Computed values

1. zinc-blende AlP (F-43m): WC unit-cell volume 165.6 Å³, number of formula units Z 4
2. monoclinic Ca2Ge3O8 (C2/m, No. 12): r²SCAN+D3(BJ)-ATM volume of the conventional unit cell 300.4 Å³, number of atoms in the cell 26
3. monoclinic In2GaAl2P5 (Cm, No. 8): PET-OMAD-S (machine-learned potential) unit-cell volume 444.4 Å³, number of formula units Z 2, volume per atom 22.22 Å³
4. hexagonal SrCuP (P63/mmc, No. 194): PBE unit-cell volume (Z = 2) 126.1 Å³
5. trigonal MnAl2Sb2Te (P3m1, No. 156): r²SCAN+rVV10 unit-cell volume (6 atoms) 178.5 Å³
6. monoclinic NiCu2Sn4 (C2/m, No. 12): r²SCAN conventional cell volume (14 atoms) 265.1 Å³, volume per atom 18.94 Å³
7. LuAu3 (Pmmn): PBEsol volume of the conventional unit cell (8 atoms) 147.8 Å³
8. tetragonal BaSr2CaPt (P4/mmm, No. 123): AM05 volume of the conventional unit cell (Z = 1) 207.9 Å³, volume per atom 41.59 Å³